Computed values

Fd-3m ZrW2(110) on Pm-3m ThTe(110) by r2SCAN+rVV10 -> work of separation 3.07 J/m², shortest distance across 2.68 Å, contact potential 1.48 eV
Cl$_4$KSb (space group C2/c, No. 15) by r2SCAN+rVV10 -> band centre from the valence band top (filled shells, Cl 3p) -2.00 eV
Cu$_3$NiTi$_2$ (space group Cmmm, No. 65) by PBEsol+DMFT -> largest lasting moment of a d shell in the paramagnet 0.367 μB, largest instantaneous moment of a d shell 1.701 μB, mass enhancement of the quasiparticles 1.286
RbVS2O8 (space group C2/m) by GGA-PBEsol -> density of states within about 0.4 eV of the Fermi level 0.273 states/eV per atom, spin polarisation near the Fermi level 100 %, largest spin moment on one atom 1.849 μB
Cl$_8$In$_2$PaPb (space group P2/m, No. 10) by r2SCAN+rVV10 -> volume 31.6 Å³/atom
Ba$_3$OP$_3$Ta (space group Pnma, No. 62) by r2SCAN+rVV10 -> hydrostatic bulk modulus 45.4 GPa
InMoTi$_2$ (space group P4/mmm, No. 123) by r²SCAN -> density 7.32 g/cm³, energy above competing phases -90 meV/atom, cohesive energy 4.64 eV/atom, states at Fermi level 0.66 per eV per atom
CrIrTa$_2$ (space group P4/mmm, No. 123), external pressure of 4 GPa by HSEsol -> density of states within about 0.2 eV of the Fermi level 0.469 states/eV per atom, mean Fermi velocity 4.444 10⁵ m/s
La4ZnGa2 (space group R-3m) by r²SCAN -> theoretical band gap 0.00 eV
AgGaHg$_2$Se$_4$ (space group I-42m, No. 121) by PET-OMat-S+D3(BJ) (machine-learned potential) -> formation energy -0.27 eV/atom
CdPb$_4$S$_5$ (space group I4/m, No. 87), (001) surface plane, film thickness 5.9 Å by GGA-PBEsol -> theoretical band gap 1.63 eV
C$_7$H$_9$FO$_3$ (space group P2$_1$2$_1$2$_1$, No. 19) by r2SCAN+rVV10 -> field gradient Vzz (F) 28.7 ×10²¹ V/m², field gradient's asymmetry (F) 0.02
K$_3$O$_6$PmPr$_2$ (space group C2/m, No. 12) by r²SCAN -> mean Bader basin volume (K) 19.6 Å³, mean Bader basin volume (Pr) 18.0 Å³, mean Bader basin volume (Pm) 16.7 Å³, mean Bader basin volume (O) 17.2 Å³
Sc8NiAu2 (space group C2/m) by r²SCAN -> site moments (Ni) 0.53 μB
GeHfPt$_5$ (space group P4/mmm, No. 123) by HSE -> theoretical band gap 0.00 eV
CoAu3 (space group I4/mmm) by DFT-LDA (remark: not the ground state) -> net magnetic moment 0.41 μB/atom